First-principles data

At the r²SCAN+U level, PuVO$_3$ in P2$_1$/c, No. 14 shows a net magnetic moment μ of 0.00 μB per atom. According to PBEsol+U, Ni2Ge3O8 in C2/m has a net magnetic moment μ of 0.31 μB per atom. According to r²SCAN+rVV10, AlCrO$_2$Cl$_2$ in Pmm2, No. 25 has a net magnetic moment μ of 0.50 μB per atom. According to r²SCAN+rVV10, PbTe$_2$ in Pa$\bar{3}$, No. 205 has a net magnetic moment μ of 0.00 μB per atom. According to r²SCAN+rVV10, As$_2$Te$_3$ in P2$_1$/c, No. 14 has a net magnetic moment μ of 0.00 μB per atom. At the LDA level, TiAgF$_6$ in P$\bar{1}$, No. 2 ((001) plane strained biaxially by +1%) shows a net magnetic moment μ of 0.12 μB per atom. According to r²SCAN, Mg3B5C in P-62m has a net magnetic moment μ of 0.00 μB per atom. At the r²SCAN+U level, CuCoMnO$_4$ in C222$_1$, No. 20 shows a net magnetic moment μ of 0.00 μB per atom.